DFT results

InTi₃Te₆ (No. 11) by r²SCAN+rVV10 -> magnetic moment per atom 0.0 μB per atom